Calculated properties

DFT (r2SCAN) predicts that Ti2MnSi3 (P63/mmc) has a C11 of 303 GPa, a C12 of 106 GPa, a C13 of 87.4 GPa, a C33 of 342 GPa and a C44 of 124 GPa.
DFT (r2SCAN) gives SrCo2Si (No. 166) a C11 of 230 GPa, a C12 of 85.7 GPa, a C13 of 9.6 GPa, a C33 of 144 GPa, a C44 of 10.8 GPa and a C14 of -0.2 GPa.
DFT (r2SCAN) predicts that Mg4RhPt (No. 12) has a C46 of 2.6 GPa.
DFT (r2SCAN) predicts that YS2 (No. 14) has a C44 of 62.9 GPa, a C55 of 37.9 GPa, a C66 of 42.3 GPa, a C15 of 0.0 GPa, a C25 of 3.6 GPa and a C35 of 8.0 GPa.
r2SCAN and HSE06 gives Li2EuGeS4 (No. 121) a C11 of 91.5 GPa, a C12 of 27.0 GPa, a C13 of 30.3 GPa, a C33 of 57.9 GPa, a C44 of 27.8 GPa and a C66 of 29.4 GPa.
r2SCAN+rVV10 gives C18H32CdN6O8 (No. 5) a C44 of 4.7 GPa, a C55 of 7.0 GPa, a C66 of 7.9 GPa, a C15 of -3.8 GPa, a C25 of 2.2 GPa and a C35 of 6.9 GPa.
DFT (r2SCAN) predicts that leucophanite (NaCaBeSi2O6F) has a C11 of 228 GPa, a C12 of 80.9 GPa, a C13 of 53.0 GPa, a C22 of 232 GPa, a C23 of 47.4 GPa and a C33 of 136 GPa.
DFT (r2SCAN) predicts that Co2Al2Ge (No. 164) has a C11 of 293 GPa, a C12 of 124 GPa, a C13 of 84.5 GPa, a C33 of 311 GPa, a C44 of 106 GPa and a C14 of -9.9 GPa.
DFT (r2SCAN) predicts that NiAs-type BeTe (P63/mmc) has a C11 of 111 GPa, a C12 of 56.4 GPa, a C13 of 40.1 GPa, a C33 of 128 GPa and a C44 of 3.8 GPa.
DFT (r2SCAN) gives LaTaO4 (No. 13) a C11 of 263 GPa, a C12 of 99.0 GPa, a C13 of 128 GPa, a C22 of 178 GPa, a C23 of 95.1 GPa and a C33 of 272 GPa.
DFT (r2SCAN) predicts that pyrochlore Lu2Ti2O7 has a C11 of 380 GPa, a C12 of 126 GPa and a C44 of 102 GPa.
r2SCAN+rVV10 predicts that BiCuO2 (P21/m) has a C11 of 109 GPa, a C12 of 42.9 GPa, a C13 of 27.5 GPa, a C22 of 116 GPa, a C23 of 42.7 GPa and a C33 of 73.0 GPa.
r2SCAN+rVV10 gives C9H4Cl6O4 (P21) a C44 of 9.8 GPa, a C55 of 10.6 GPa, a C66 of 7.5 GPa, a C15 of -4.9 GPa, a C25 of -0.3 GPa and a C35 of -2.8 GPa.
DFT (r2SCAN) gives CaMgF4 (No. 15) a C11 of 158 GPa, a C12 of 42.1 GPa, a C13 of 68.7 GPa, a C22 of 131 GPa, a C23 of 58.2 GPa and a C33 of 146 GPa.
DFT (r2SCAN) gives Na2MgSiO4 (Pc) a C11 of 127 GPa, a C12 of 35.3 GPa, a C13 of 62.2 GPa, a C22 of 126 GPa, a C23 of 76.3 GPa and a C33 of 127 GPa.
DFT (r2SCAN) predicts that Pd2Cu2Au (No. 12) has a C11 of 220 GPa, a C12 of 161 GPa, a C13 of 118 GPa, a C22 of 212 GPa, a C23 of 138 GPa and a C33 of 254 GPa.
r2SCAN+rVV10 gives La6Ir2Se3S (C2/m) a C11 of 126 GPa, a C12 of 43.0 GPa, a C13 of 56.2 GPa, a C22 of 113 GPa, a C23 of 55.1 GPa and a C33 of 99.3 GPa.
DFT (r2SCAN) gives Na4Cr3UO14 (No. 2) a C11 of 51.9 GPa, a C12 of 14.7 GPa, a C13 of 22.4 GPa, a C22 of 56.2 GPa, a C23 of 23.1 GPa and a C33 of 68.8 GPa.
DFT (r2SCAN) gives Sc2RhAu (P4/mmm) a C11 of 163 GPa, a C12 of 116 GPa, a C13 of 113 GPa, a C33 of 166 GPa, a C44 of 47.9 GPa and a C66 of 47.1 GPa.
DFT (r2SCAN) gives Ca2Ni12As7 (No. 174) a C11 of 222 GPa, a C12 of 120 GPa, a C13 of 100 GPa, a C33 of 208 GPa and a C44 of 34.6 GPa.
r2SCAN+rVV10 gives PdGeTe3 (No. 12) a C44 of 22.9 GPa, a C55 of 7.7 GPa, a C66 of 9.8 GPa, a C15 of 2.0 GPa, a C25 of -0.4 GPa and a C35 of 0.1 GPa.
r2SCAN+rVV10 gives C10H8CdCl2I2N2 (No. 14) a C11 of 19.5 GPa, a C12 of 6.5 GPa, a C13 of 7.5 GPa, a C22 of 22.0 GPa, a C23 of 14.0 GPa and a C33 of 11.4 GPa.
DFT (r2SCAN) gives Sr2InAlS5 (Cmc21) a C11 of 120 GPa, a C12 of 39.7 GPa, a C13 of 27.5 GPa, a C22 of 53.3 GPa, a C23 of 48.8 GPa and a C33 of 64.7 GPa.
DFT (r2SCAN) gives Zn2BeO3 (No. 44) a C11 of 246 GPa, a C12 of 76.0 GPa, a C13 of 131 GPa, a C22 of 311 GPa, a C23 of 159 GPa and a C33 of 236 GPa.